Calculated properties

crystal; space group; method; remark; result
LaMg5; Cmmm; DFT (r2SCAN); -; "electrons per atom (filled shells, La 5d) 3.5; band centre from the Fermi level (filled shells, La 5d) -1.24 eV; electrons per atom (filled shells, La 4f) 0.1; band centre from the Fermi level (filled shells, La 4f) -0.81 eV"
film of Ir(100) on CaGeN2(001); -; r2SCAN+rVV10; this method failed a lab check: work of separation; work of separation 3.34 J/m²
Sr4Hf3ZrO12; P-1; DFT (r2SCAN); -; volume 14 Å³/atom
Zr5VSb2; I4/mcm; DFT (r2SCAN); -; theoretical band gap 0.0 eV